crystal; theory; remark; result
amorphous Si22Te78 oxide; r2SCAN with HSE06's shift; a learned potential made the glass; "calculated Tauc gap 3.561 eV; refractive index at 633 nm 2.051"
a-Ge₄₆Se₃₆As₁₈; r2SCAN with HSE06's shift; "a learned potential made the glass; this method failed a lab check: Tauc gap, between like materials"; calculated Tauc gap 0.616 eV
amorphous Ge21P6Se65S8; r2SCAN with HSE06's shift; "a learned potential made the glass; this method failed a lab check: Tauc gap, between like materials"; calculated Tauc gap 1.786 eV
a-B₂O₃-SiO₂ (molar ratio 38.9:61.1); r2SCAN with HSE06's shift; a learned potential made the glass; "calculated Tauc gap 8.255 eV; refractive index at 633 nm 1.471"
a-La₂O₃-HfO₂-ZrO₂ (molar ratio 46:30.7:23.4); r2SCAN with HSE06's shift; a learned potential made the glass; "calculated Tauc gap 5.21 eV; refractive index at 633 nm 2.089"
a-HfO₂-Y₂O₃ (molar ratio 93.6:6.4); r2SCAN with HSE06's shift; a learned potential made the glass; "calculated Tauc gap 5.467 eV; refractive index at 633 nm 2.082"
amorphous Ti38Nb36Ge26 oxide; r2SCAN with HSE06's shift; a learned potential made the glass; "calculated Tauc gap 4.269 eV; refractive index at 633 nm 2.108"
a-Te₅₇Sb₂₉Ge₁₄; r2SCAN with HSE06's shift; "a learned potential made the glass; this method failed a lab check: Tauc gap, between like materials"; calculated Tauc gap 0.694 eV
a-Se₃₆As₃₂Ge₃₂; r2SCAN with HSE06's shift; "a learned potential made the glass; this method failed a lab check: Tauc gap, between like materials"; calculated Tauc gap 0.931 eV
amorphous Si62Al38 oxynitride with 43% N; r2SCAN with HSE06's shift; a learned potential made the glass; "calculated Tauc gap 5.382 eV; refractive index at 633 nm 1.789"
a-Ga₂O₃-SnO₂-HfO₂ (molar ratio 47.1:41.2:11.8); r2SCAN with HSE06's shift; a learned potential made the glass; "calculated Tauc gap 3.064 eV; refractive index at 633 nm 1.979"
a-Ta₂O₅-HfO₂-SrO-ZrO₂ (molar ratio 26.6:38:19:16.5); r2SCAN with HSE06's shift; a learned potential made the glass; "calculated Tauc gap 4.936 eV; refractive index at 633 nm 2.044"
a-Si₀.₆₃B₀.₂₄Al₀.₁₃O₀.₅₁N₀.₈₇; r2SCAN with HSE06's shift; a learned potential made the glass; "calculated Tauc gap 4.69 eV; refractive index at 633 nm 1.817"
amorphous B58Na30Ba12 oxide; r2SCAN with HSE06's shift; a learned potential made the glass; "calculated Tauc gap 6.24 eV; refractive index at 633 nm 1.567"
amorphous Al50B50 oxide; r2SCAN with HSE06's shift; a learned potential made the glass; "calculated Tauc gap 6.912 eV; refractive index at 633 nm 1.582"
a-HfO₂-Al₂O₃-TiO₂ (molar ratio 51.2:19:29.8); r2SCAN with HSE06's shift; a learned potential made the glass; "calculated Tauc gap 4.323 eV; refractive index at 633 nm 2.080"
amorphous Hf78Zr17Al5 oxynitride with 37% N; r2SCAN with HSE06's shift; a learned potential made the glass; "calculated Tauc gap 3.547 eV; refractive index at 633 nm 2.407"
amorphous GeO₂-doped SiO₂ (23 mol% GeO₂); r2SCAN with HSE06's shift; a learned potential made the glass; "calculated Tauc gap 5.857 eV; refractive index at 633 nm 1.499"
a-Al₀.₇₆Si₀.₂₄O₁.₁₂N₀.₃₃; r2SCAN with HSE06's shift; a learned potential made the glass; "calculated Tauc gap 4.978 eV; refractive index at 633 nm 1.741"
amorphous La34Nb33Ti33 oxide; r2SCAN with HSE06's shift; a learned potential made the glass; "calculated Tauc gap 4.300 eV; refractive index at 633 nm 2.185"
amorphous Si68Ge20B12 oxide; r2SCAN with HSE06's shift; a learned potential made the glass; "calculated Tauc gap 6.632 eV; refractive index at 633 nm 1.485"
amorphous Zr47Hf40Sc13 oxide; r2SCAN with HSE06's shift; a learned potential made the glass; "calculated Tauc gap 5.236 eV; refractive index at 633 nm 2.140"
a-Si₀.₅₄Al₀.₄₆O₀.₇₉N₀.₆₅; r2SCAN with HSE06's shift; a learned potential made the glass; "calculated Tauc gap 5.003 eV; refractive index at 633 nm 1.816"